According to LDA, Ca$_{2}$SnS$_{4}$ (Pbam, No. 55) has a unit cell volume (Z = 2) of 303.5 Å³.

At the r2SCAN+rVV10 level, K$_{3}$TaTe$_{4}$ (Pmn2$_{1}$, No. 31) shows a unit cell volume of 643.5 Å³ and a number of atoms in the cell of 16.

According to LDA, ordered Hf$_{0.5}$Ti$_{0.5}$O$_{2}$ (Cmmm, No. 65) has a unit cell volume (12 atoms) of 133.1 Å³ and a volume per atom of 11.10 Å³.

At the r2SCAN+rVV10 level, Co$_{2}$(OH)F$_{3}$ (P$\bar{3}$m1, No. 164) shows a cell volume V (Z = 2) of 140.3 Å³.

According to r2SCAN+D4, ZrCl3 (P63/mcm) has a unit cell volume (Z = 2) of 217.0 Å³.

At the PET-MAD-S 1.6 (machine-learned potential) level, Zr$_{2}$RuSi (P6$_{3}$/mmc, No. 194) shows a unit cell volume of 153.0 Å³ and a number of atoms in the cell of 8.

According to PBEsol, Sc2InAlN4 (R-3m) has a cell volume (hexagonal axes) of 259.3 Å³ and a number of formula units Z of 3.

According to SevenNet-0 (machine-learned potential), La$_{3}$ScIn$_{4}$ (I4mm, No. 107) has a unit cell volume (Z = 2) of 466.6 Å³.

According to r2SCAN, ScPdGa (P$\bar{6}$m2, No. 187) has a unit cell volume of 52.08 Å³ and a number of formula units Z of 1.

At the PET-MAD-S 1.6 (machine-learned potential) level, Au3Ag2In2 (C2/m) shows a cell volume of 263.0 Å³, a number of atoms in the cell of 14 and a volume per atom of 18.78 Å³.

At the HSE06 level, irarsite (IrAsS) (P213) shows a volume of the unit cell of 193.3 Å³ and a number of atoms in the cell of 12.

At the EAM (force field) level, AgAl$_{5}$ (C2/m, No. 12) shows a cell volume V of 199.8 Å³ and a number of formula units Z of 2.

According to r2SCAN, Sr3MgSi2O8 (C2/c) has a volume of the conventional unit cell (56 atoms) of 715.7 Å³.

At the MACE-MPA-0 (machine-learned potential) level, Cs$_{2}$KScH$_{6}$ (Fm$\bar{3}$m, No. 225) shows a volume of the conventional unit cell (40 atoms) of 814.9 Å³.

At the r2SCAN level, V2Pd (P4/nmm) shows a volume of the conventional unit cell (Z = 2) of 82.82 Å³.

At the SevenNet-l3i5 (machine-learned potential) level, ordered In$_{0.75}$Ga$_{0.25}$P (Amm2, No. 38) shows a conventional cell volume (16 atoms) of 423.4 Å³.

At the PET-OMat-S (machine-learned potential) level, cubic Ba$_{2}$CaWO$_{6}$ shows a unit cell volume of 618.6 Å³ and a number of formula units Z of 4.

According to SevenNet-0 (machine-learned potential), Si$_{2}$N$_{2}$O (Cmc2$_{1}$, No. 36) has a cell volume V of 243.6 Å³ and a number of atoms in the cell of 20.

According to MACE-MPA-0 (machine-learned potential), NbV (Cmmm) has a unit-cell volume (4 atoms) of 63.75 Å³ and a volume per atom of 15.94 Å³.

At the OFR2 level, ZrGe2 (P6222) shows a unit cell volume of 160.4 Å³ and a number of atoms in the cell of 9.

According to r2SCAN+rVV10, La$_{6}$Al$_{3}$Se$_{14}$ (P3, No. 143) has a cell volume V of 601.4 Å³ and a number of formula units Z of 1.

At the BEEF-vdW level, Nb$_{3}$MoC$_{4}$ (R$\bar{3}$m, No. 166) shows a unit cell volume (hexagonal axes, 24 atoms) of 265.5 Å³ and a volume per atom of 11.06 Å³.

At the r2SCAN level, hexagonal C2 In1 Si1 Ti4 (P-6m2) shows a cell volume V of 111.4 Å³ and a number of atoms in the cell of 8.

At the RPBE level, CuSn$_{4}$ (Ccce, No. 68) shows a unit cell volume of 517.2 Å³ and a number of formula units Z of 4.